Calculated properties

SrPbSSe [R3m] by DFT (LDA) -> ΘD (elastic) 250.8 K
intermetallic Sc3Ru2Zn4 [C2/m] by DFT (r2SCAN) -> ΘD (elastic) 306.4 K
AuPbSeF [P4/nmm] by vdW-DF3-opt1 -> ΘD (elastic) 186.2 K
intermetallic TiAgAl2 [P-6m2] by DFT (PBEsol) -> ΘD (elastic) 453.2 K